- YAlCO [#186]: HSE12s calculated lowest direct band-gap energy E_dir 3.131 eV
- CsCN [#9], external pressure of 0.5 GPa: SOGGA calculated lowest direct band-gap energy E_dir 4.845 eV
- lead strontium scandium oxide PbSrSc₄O₈ [#162]: SCAN+rVV10 calculated lowest direct band-gap energy E_dir 3.445 eV
- AlBN₂ [#8], external pressure of 4.5 GPa: HSE12 calculated lowest direct band-gap energy E_dir 5.232 eV